DFT results

crystal	symmetry	method	spin contribution to the magnetization [T]
MgMnPd14	P4/mmm	r2SCAN + spin-orbit coupling	0.36